At the a hydrogen-like model (on r2SCAN+rVV10's band mass) level, a Li_{Zn} center in ordered ZnTe₀.₈Se₀.₂ [P3m1] (remark: a hydrogen-like estimate) shows an ionisation energy of the defect's deepest level with respect to the closer band edge of 0.10 eV and a dopant acceptor ionisation energy from the valence-band edge of 0.10 eV.
According to r2SCAN+rVV10, against HSE06's band edges, a Hᵢ center in Cd2 Cl6 Ru1 [Pnnm] has an ionisation energy of the defect's deepest level with respect to the closer band edge of 0.90 eV, a donor depth below Ec of 1.67 eV, an acceptor level above the VBM of 1.99 eV and a defect formation energy of interstitial hydrogen in the +1 charge state for EF at the top of the valence band of 0.88 eV.
According to r2SCAN+rVV10, against HSE06's band edges, a Li_{Mg} center in Mg3 Se2 Te1 [Cc] has an ionisation energy of the defect's deepest level with respect to the closer band edge of 1.10 eV and a dopant acceptor ionisation energy from the valence-band edge of 1.10 eV.
At the r2SCAN, against HSE06's band edges level, a Znᵢ center in Bi6 Mo1 O12 [R3̄] shows an ionisation energy of the defect's deepest level with respect to the closer band edge of 0.18 eV.